Computed values

| crystal | symmetry | method | result |
|---|---|---|---|
| Sc2Hf3N4 (10-13) | P-3m1, #164 | the study of adsorption in HSE06+D4 (starting from r²SCAN's structures) | O adsorption energy (HSE06+D4) -3.70 eV |
| Nb3Tc (110) | P4/mmm, #123 | the study of adsorption in HSE06+D4 (starting from r²SCAN's structures) | O adsorption energy (HSE06+D4) -2.71 eV |
| BaHgSe2 (010) | Pmc21, #26 | the study of adsorption in HSE06+D4 (starting from r²SCAN+rVV10's structures) | O adsorption energy (HSE06+D4) 1.38 eV; S adsorption energy (HSE06+D4) 0.39 eV; E_ads(O) − E_ads(S) (HSE06+D4) 0.99 eV |
| chalcopyrite MnSnAs2 (101) | - | the study of adsorption in HSE06+D4 (starting from r²SCAN's structures) | O adsorption energy (HSE06+D4) 0.55 eV; energy of adsorption of CO from the D4-corrected HSE06 hybrid functional -0.49 eV; HSE06+D4 adsorption energy difference ΔE_O* − ΔE_CO* 1.04 eV |